First-principles data

* Te20O41 (space group P1): r²SCAN unit cell volume 972.3 Å³, number of atoms in the cell 61
* BaCaPd4Zn4 (space group Cmmm): r²SCAN unit-cell volume 399.0 Å³, number of formula units Z 2
* pyrochlore yttrium iridate: r²SCAN unit cell volume (Z = 8) 1050 Å³, volume per atom 11.93 Å³
* ordered Hf0.5Zr0.5O2 (space group P21/c): r²SCAN unit cell volume 268.1 Å³, number of atoms in the cell 24
* Mn4N3 (space group P4/mmm): r²SCAN volume of the unit cell 71.05 Å³, number of atoms in the cell 7
* antimony sulfide (space group R-3m): vdW-DF-cx volume of the unit cell (hexagonal axes) 360.9 Å³, number of atoms in the cell 15, volume per atom 24.06 Å³
* InAl3Sb4 (space group Amm2): MACE-MPA-0 (machine-learned potential) cell volume 501.5 Å³, number of formula units Z 2
* Na2SnBi (space group P4/mmm): r2SCAN+rVV10 cell volume V 213.2 Å³, number of atoms in the cell 8
* Zn3SSe2 (space group P-3m1): PET-MAD-S 1.6 (machine-learned potential) volume of the conventional unit cell 107.3 Å³, number of formula units Z 1, volume per atom 17.88 Å³
* La5CSb3 (space group P63/mcm): r²SCAN volume of the conventional unit cell 534.4 Å³, number of atoms in the cell 18
* C14 MoBe2 (space group P63/mmc): r²SCAN unit-cell volume (Z = 4) 124.3 Å³
* Ta5Pt2 (space group I4/mmm): SevenNet-0 (machine-learned potential) cell volume 244.4 Å³, number of atoms in the cell 14
* BiTeS (space group P1): r²SCAN conventional cell volume 200.5 Å³, number of formula units Z 2
* Cu3FeGaRh3O9 (space group P3m1): r2SCAN+U+rVV10 unit cell volume (Z = 1) 192.9 Å³
* Ba2Rh2Pb (space group Immm): r²SCAN unit-cell volume 276.5 Å³, number of atoms in the cell 10
* CBrN (space group Pmmn): HSE06+D3 unit cell volume (Z = 2) 143.7 Å³
* wurtsalt ZnZrN2 (space group P3m1): r²SCAN conventional cell volume 49.12 Å³, number of formula units Z 1
* potassium pentavanadate (space group P31m): r²SCAN cell volume V 327.6 Å³, number of atoms in the cell 22, volume per atom 14.89 Å³
* Rh3SnB (space group P4/mbm): r²SCAN cell volume V (Z = 2) 139.1 Å³
* TiFeNiAl (space group P4/nmm): r²SCAN unit cell volume 98.00 Å³, number of formula units Z 2
* Co5Cu3Al2 (space group Pm): EAM (force field) unit cell volume (10 atoms) 122.3 Å³, volume per atom 12.23 Å³
* MgScPdZn (space group Imm2): SevenNet-0 (machine-learned potential) unit cell volume 140.7 Å³, number of atoms in the cell 8, volume per atom 17.59 Å³
* SnGe2SiO8 (space group Cmmm): MACE-MPA-0 (machine-learned potential) conventional cell volume (24 atoms) 238.7 Å³
* Sc2SnS4 (space group R-3m): rVV10 unit cell volume (hexagonal axes) 526.3 Å³, number of formula units Z 3